{"compound": "ScF3", "space_group": "Pm-3m", "system": "holes", "method": "r2SCAN with spin–orbit coupling", "maximum power factor divided by relaxation time at 300 K [×10¹⁰ W/(m K² s)]": 36, "maximum power factor divided by relaxation time at 600 K [×10¹⁰ W/(m K² s)]": 54, "maximum power factor divided by relaxation time at 900 K [×10¹⁰ W/(m K² s)]": 63}
{"compound": "Ba2CdAs2", "space_group": "Cmc2_1", "system": "free holes", "method": "r2SCAN with spin–orbit coupling", "remark": "The undoped crystal's own electrons and holes change the coefficient by 10 μV/K or more up to 10¹⁸ per cm³ at 900 K, and the second set's often at heavier doping and lower temperature too. Those values hang on the gap, and on giving electrons and holes the same relaxation time. r2SCAN usually makes a gap too narrow. HSE06 gives these bands a gap of 1.03 eV", "maximum power factor divided by relaxation time at 300 K [×10¹⁰ W/(m K² s)]": 4.6, "maximum power factor divided by relaxation time at 900 K [×10¹⁰ W/(m K² s)]": 22}